Simulation summary

1. AsTe (Fm-3m): r²SCAN+rVV10 energy of formation 0.12 eV/atom
2. Pb2HgF6 (Immm): r2SCAN meta-GGA energy of formation -2.25 eV/atom
3. Sr2AuZn4Sn3 (P-4m2): r2SCAN meta-GGA energy of formation -0.44 eV/atom
4. C12H14O7 (P21): r²SCAN+rVV10 energy of formation -0.42 eV/atom
5. Au3AsSe4 (P-43m): DFT-LDA energy of formation 0.12 eV/atom
6. CCl3F (Pnma): rVV10 energy of formation -0.69 eV/atom
7. Cr2InSi (P-1): r2SCAN meta-GGA energy of formation -0.10 eV/atom
8. ScCu2Al (Fm-3m): r2SCAN meta-GGA energy of formation -0.43 eV/atom
9. ordered TiRhAs0.25P0.75 (P-43m): SOGGA energy of formation -0.97 eV/atom
10. Pb2TiO3 (P21/m), no spin: r²SCAN+U+rVV10 energy of formation -2.11 eV/atom
11. Tl4AgGaTe4 (I222): r2SCAN meta-GGA energy of formation -0.34 eV/atom
12. Sr2Au3Al4Ge (P-4m2): r2SCAN meta-GGA energy of formation -0.63 eV/atom
13. monoclinic As2Te3: r²SCAN+rVV10, corrected for spin-orbit coupling energy of formation 0.00 eV/atom; vs expt.: formation enthalpy = -37.656 kJ/mol, or -0.078056 eV/atom (298.15 K)
14. PtPS (P2_13): DFT-LDA (remark: doubtful: it includes the strain energy of another functional's geometry) energy of formation -0.62 eV/atom
15. ZrMo2O8 (C2/m): r²SCAN+D3(BJ) energy of formation -2.53 eV/atom
16. InZr4Te8 (R-3m): r2SCAN meta-GGA energy of formation -0.97 eV/atom
17. CaAl2Si2O7(OH)2·H2O (Cmcm): DFT (PBE) energy of formation -2.34 eV/atom; vs expt.: formation enthalpy = -4879.1 kJ/mol for CaAl2Si2O7(OH)2(H2O) (lawsonite, 298.15 K)
18. Co(PO4)(OH) (P-1): r²SCAN+U energy of formation -1.55 eV/atom
19. CdTi2C (R-3m): RPA@r²SCAN energy of formation -0.58 eV/atom
20. LiB (R-3m): r²SCAN+D4 energy of formation -0.19 eV/atom
21. Ni2Sb3 (P63/mmc): r2SCAN meta-GGA energy of formation -0.15 eV/atom
22. Ti6Re2Os3Hg5 (P4/mmm): r²SCAN+rVV10 energy of formation -0.41 eV/atom
23. TaNb2Ru (P4/mmm): r2SCAN meta-GGA energy of formation -0.23 eV/atom
24. CaSiN2 (Pbca): optB88-vdW energy of formation -1.42 eV/atom
25. SbGa5N5As (P3m1): PET-OMAD-S (machine-learned potential) (remark: doubtful: it includes the strain energy of another functional's geometry) energy of formation -0.41 eV/atom
26. MnCoNi2 (P4/mmm): TM energy of formation -0.06 eV/atom
27. ordered In0.75Al0.25P0.5Sb0.5 (Cm): SevenNet-0 (machine-learned potential) energy of formation -0.18 eV/atom
28. AlSb (Pa-3): DFT-LDA (remark: doubtful: it includes the strain energy of another functional's geometry) energy of formation -0.07 eV/atom; vs expt.: AlSb (F-43m): formation enthalpy = -12.034 kcal/mol (298 K)
29. Nd2SBr2 (R-3m): rev-vdW-DF2 energy of formation -1.97 eV/atom
30. Ca2Zn12Al5 (R-3m): r2SCAN meta-GGA energy of formation -0.18 eV/atom
31. LaY4Al5 (P4/mmm): r2SCAN meta-GGA energy of formation -0.43 eV/atom
32. MgCoSi3 (Cmmm): r2SCAN meta-GGA energy of formation -0.16 eV/atom